Computed values

AuPd4In [P3m1] | DFT-PBEsol | formation energy per atom -0.08 eV/atom
tavorite LiFe(PO4)(OH) | r2SCAN+U | formation energy per atom -2.14 eV/atom
SiPN3 [P21] | DFT-r2SCAN | formation energy per atom -0.81 eV/atom
YRuSb [Pnma] | DFT-r2SCAN | formation energy per atom -0.82 eV/atom